| compound | space group | functional | result |
|---|---|---|---|
| Cr3Si-type Nb3Sb | - | r2SCAN | unit cell volume (8 atoms) 147.3 Å³; volume per atom 18.41 Å³ |
| Sc2Fe5ZnB2 | P4/mbm | r2SCAN | unit cell volume 238.8 Å³; number of formula units Z 2 |
| thallium monobromide | R-3 | r2SCAN+rVV10 | unit cell volume (hexagonal axes, 36 atoms) 1256 Å³ |
| InTiSBr5 | Pc | r2SCAN+rVV10 | unit cell volume 454.1 Å³; number of atoms in the cell 16; volume per atom 28.38 Å³ |
| Ca4GeTe5 | I4 | r2SCAN | unit cell volume (20 atoms) 637.4 Å³; volume per atom 31.87 Å³ |
| EuIrZn2 | Cmcm | r2SCAN | unit cell volume (Z = 4) 312.2 Å³; volume per atom 19.51 Å³ |
| Pt2AgCu | P4mm | r2SCAN | unit cell volume 59.08 Å³; number of atoms in the cell 4 |
| Nb5Pb | Cmmm | r2SCAN | unit cell volume (12 atoms) 226.5 Å³ |
| Hg4SSe2Te | P2/m | PET-OMAD-S (machine-learned potential) | unit cell volume (8 atoms) 186.2 Å³ |
| MnFe7B4 | Cmm2 | MACE-MPA-0 (machine-learned potential) | unit cell volume (Z = 2) 214.9 Å³ |
| NiCu | I4_1/amd | r2SCAN | unit cell volume 86.92 Å³; number of atoms in the cell 8 |
| InAl3As4 | P2/c | MACE-MPA-0 (machine-learned potential) | unit cell volume 315.3 Å³; number of formula units Z 2 |
| ThIr3 | R-3m | r2SCAN+rVV10 | unit cell volume (hexagonal axes, Z = 9) 651.6 Å³ |
| BaSrMgB2S6 | Cm | WC | unit cell volume 468.6 Å³; number of atoms in the cell 22 |
| SrCaO2 | I41/amd | HSE06 | unit cell volume 248.0 Å³; number of atoms in the cell 16; volume per atom 15.50 Å³ |
| CdYZn4 | P6/mmm | MS2 | unit cell volume (Z = 1) 106.8 Å³ |
| VPd3 | Pm-3m | r2SCAN-L | unit cell volume (4 atoms) 59.36 Å³ |
| Ta3Te | Pm-3n | PBEsol | unit cell volume (8 atoms) 144.0 Å³; volume per atom 18.00 Å³ |
| NiAu2GaO4 | P-3m1 | r2SCAN+U | unit cell volume (Z = 1) 94.32 Å³; volume per atom 11.79 Å³ |
| RhIr4Al5 | P4/mmm | r2SCAN | unit cell volume (10 atoms) 133.7 Å³ |
| Ti3Cu | Pm-3m | PBEsol | unit cell volume (Z = 1) 60.25 Å³; volume per atom 15.06 Å³ |
| Hf2Sn2PtSe10 | Cm | rVV10 | unit cell volume 774.2 Å³; number of formula units Z 2 |
| molybdenum monocarbide | Immm | PBEsol | unit cell volume (16 atoms) 165.0 Å³ |
| MgBe2O3 | Cmc2_1 | r2SCAN | unit cell volume (Z = 4) 195.8 Å³; volume per atom 8.160 Å³ |